Task: estimate the rVV10 result for monoclinic PdTeSe₄ (space group C2/m).
Answer: softest optical mode frequency at q = 0 (negative if unstable) 60.56 cm^-1

Task: estimate the DFT (PBEsol) result for tetragonal MgLa₂Y (space group P4mm) (-1.6% biaxial strain parallel to (001)).
Answer: softest optical mode frequency at q = 0 (negative if unstable) 67.24 cm^-1

Q: What does DFT (PBEsol) give for FeB-type hafnium monosilicide (at 7.5 GPa)?
A: The softest optical mode frequency at q = 0 (negative if unstable) is 119.7 cm^-1.

Q: What does HSE06 hybrid DFT give for tetragonal NbWRu₆Si₄ (space group I4/mmm)?
A: The softest optical mode frequency at q = 0 (negative if unstable) is -46.00 cm^-1.

Q: What does PBE0 give for LaGaSe2 (space group P21)?
A: The softest optical mode frequency at q = 0 (negative if unstable) is 51.00 cm^-1.

Task: estimate the SevenNet-0 (machine-learned potential) result for rhombohedral BaGa₂PbO₆ (space group R3̄).
Answer: softest optical mode frequency at q = 0 (negative if unstable) 75.44 cm^-1

Q: What does HSE06 hybrid DFT give for tetragonal CaNiZnAl₂ (space group I4mm) (with the lattice vectors of SrNiZnAl₂)?
A: The softest optical mode frequency at q = 0 (negative if unstable) is 106.2 cm^-1.

When SnO2 (P42/mnm) is measured, the refractive index is 2.09 (at 589 nm). When SnO2 (cassiterite (rutile), P42/mnm) is measured, the size of the birefringence is 0.097 (at 589 nm). When SnO2 (rutile, P42/mnm) is measured, the electronic permittivity is 4 (directional average).
Q: What does DFT (PBEsol) give for tetragonal tin dioxide (space group I4̄)?
A: The softest optical mode frequency at q = 0 (negative if unstable) is 32.09 cm^-1, the average ε∞ is 2.942, the directionally averaged long-wavelength refractive index is 1.715 and the refractive index difference ne − no is 0.033.